Computed values

La3Sn in I4/mmm; PET-OMAD-S (machine-learned potential); cell volume (8 atoms) 240.7 Å³
hexagonal GaCuMn in P6_3/mmc; r2SCAN meta-GGA; conventional cell volume 82.56 Å³; number of formula units Z 2